Computed values

Within SCAN, InGaAlBN4 (I-4, tetragonal) is found to have a cell volume (16 atoms) of 166.2 Å³ and a volume per atom of 10.39 Å³.

Within DFT (PBE), wurtzite CdS (P63mc, hexagonal) is found to have a cell volume (4 atoms) of 104.4 Å³.